[HSE06] rhombohedral Sc₂O₃ [R3̄c, #167]: magnetic moment = 0.00 μB per formula unit
[r2SCAN+rVV10] rhombohedral PbMgGe₂O₆ [R3̄, #148]: magnetic moment = 0.00 μB per formula unit
[r2SCAN] AcTa2Ru3 [P4/mmm]: magnetic moment = 0.00 μB per formula unit
[PBEsol] trigonal Na₂LiMnH₆ [P3̄m1, #164] (remark: another spin order may be lower): magnetic moment = 2.0 μB per formula unit
[r2SCAN] cubic Cs₂MgHgF₆ [Fm3̄m, #225]: magnetic moment = 0.00 μB per formula unit
[PBEsol] Cu2CoSnSe4 [I-42m]: magnetic moment = 0.00 μB per formula unit
[r2SCAN+rVV10] rhombohedral Ca₂Co₃Cd [R3̄m, #166] (remark: another spin order may be lower): magnetic moment = 3.80 μB per formula unit
[r2SCAN] orthorhombic NaB₃CN₂ [Amm2, #38]: magnetic moment = 0.00 μB per formula unit